Calculated properties

FeMn [Pm-3m, no. 221] by rSCAN (remark: other calculations of this phase find no net moment) => magnetic moment per formula unit 6.23 μB
GeMg2Ni4O8 [I4/mmm, no. 139] by r²SCAN+U => magnetic moment per formula unit 0.00 μB
GdRhSi [Pnma, no. 62] by optPBE-vdW (remark: other calculations of this phase find no net moment) => magnetic moment per formula unit 7.10 μB
Ca3RhO6 [P21/c] by r²SCAN => magnetic moment per formula unit 0.00 μB
CHfZr [C2/m, no. 12] by r²SCAN => magnetic moment per formula unit 0.00 μB
CuMn3Se4 [P-43m, no. 215] by r²SCAN (remark: the magnetic order is undecided) => magnetic moment per formula unit 14.0 μB
Al2Na7Sb5 [P21/m, no. 11] by r²SCAN+rVV10 => magnetic moment per formula unit 0.00 μB
AsBrSe [P21/m, no. 11] by vdW-DF-cx => magnetic moment per formula unit 0.00 μB